1. Cd2Ag4Ac [I4/mmm]: r²SCAN E_hull 0.0 meV atom⁻¹, cohesive energy 2.69 eV/atom, D(EF) 0.47 per eV per atom, unrenormalised electronic heat capacity coefficient 7.70 mJ/(mol K²), crystal density 9.67 g/cm3, formation enthalpy with spin-orbit coupling -0.240 eV/atom
2. Sn4AgPt3Sr2 [P-4m2]: r²SCAN E_hull 13 meV atom⁻¹, cohesive energy 4.40 eV/atom, D(EF) 0.41 per eV per atom, unrenormalised electronic heat capacity coefficient 9.6 mJ/(mol K²), crystal density 9.46 g/cm3, formation enthalpy with spin-orbit coupling -0.722 eV/atom